Computed values

1. triclinic ordered CaAs0.25P2.75 in P1: r2SCAN+D4+SOC mean electron effective mass 0.50 m_e
2. InGa4As5 in R3m: DFT-r2SCAN mean electron effective mass 0.04 m_e
3. monoclinic Ca3(PO4)2 in P2_1/c: DFT-r2SCAN mean electron effective mass 0.61 m_e
4. α-CsPbCl3: GLLB-SC mean electron effective mass 0.31 m_e
5. tetragonal CsTl2NbS4 in I-42m: r2SCAN+rVV10 mean electron effective mass 1.60 m_e
6. monoclinic GdCrOS2 in C2/m: DFT-r2SCAN mean electron effective mass 2.10 m_e
7. monoclinic Pb3Zn2S2Te3 in Cm: DFT-r2SCAN (remark: doubtful) mean electron effective mass 0.43 m_e
8. monoclinic C8H20Cl3NPd in C2/m: r2SCAN+rVV10 mean electron effective mass 20.00 m_e
9. monoclinic Sr2PaScBi4 in P2/m: r2SCAN+rVV10 mean electron effective mass 1.20 m_e
10. CuIn3P2Se2 in P-4m2: r2SCAN+rVV10 (remark: doubtful: the gap is so narrow that the bands may be inverted) mean electron effective mass 0.04 m_e
11. hexagonal Ba3As2P in P-62m: rMS-RPBEl mean electron effective mass 0.28 m_e
12. monoclinic RbPH2 in C2/c: DFT-r2SCAN mean electron effective mass 0.55 m_e